Computed values

* Ni6Ge2Si in P-62m: r2SCAN bulk modulus 187 GPa